Simulation summary

When Ga2CrVO6 (R3, no. 146) is calculated with r²SCAN+U, the Curie temperature is 51 K, the mean field temperature is 80 K, the Curie Weiss temperature is 71 K, the magnon bandwidth is 37 meV, the spin wave stiffness is 27 meV Å² and the exchange stiffness is 0.55 pJ/m. When Cs2VBr5 (I4mm) is calculated with r²SCAN+U+rVV10, the hole mass (in the ab plane) is 6.1 m_e and the hole mass (along c) is 26 m_e.